r2SCAN+rVV10 predicts that a neutral Zr vacancy (V_Zr) in ZrS3 (No. 11) (Zr-rich conditions) has a change of net moment of 0.0 μB.